DFT results

Task: estimate the r²SCAN result for Zn₂Ca₃S₅ (Pmn2₁).
Answer: frequency of the lowest-lying optic mode at the zone centre 26 cm-1 and highest Γ-point phonon frequency without LO–TO splitting 373 cm-1